Calculated properties

Calculations on yttrium zirconate (Y₂Zr₂O₇) [C2/m] with r²SCAN yield a strongest infrared line of 505 cm-1, a strongest infrared line's intensity of 2314 km/mol, a total infrared intensity of 11533 km/mol and a highest polar longitudinal frequency of 910 cm-1.
With r2SCAN+U and HSE06, we obtain for Ti₃O₅F [P1̄] a strongest infrared line of 223 cm-1, a strongest infrared line's intensity of 2187 km/mol, a total infrared intensity of 15012 km/mol and a highest polar longitudinal frequency of 846 cm-1.
Calculations on ScGaO₃ [P6₃/mmc] with r²SCAN yield a strongest infrared line of 347 cm-1, a strongest infrared line's intensity of 2461 km/mol, a total infrared intensity of 4396 km/mol and a highest polar longitudinal frequency of 720 cm-1.
Calculations on YInTeSe [R3m] with r2SCAN+rVV10 and r2SCAN yield a strongest infrared line of 154 cm-1, a strongest infrared line's intensity of 670 km/mol, a total infrared intensity of 1329 km/mol and a highest polar longitudinal frequency of 211 cm-1.
Calculations on 1T-zirconium diselenide [P3̄m1] with r2SCAN+rVV10 and r2SCAN yield a strongest infrared line of 113 cm-1, a strongest infrared line's intensity of 1711 km/mol, a total infrared intensity of 1774 km/mol and a highest polar longitudinal frequency of 264 cm-1.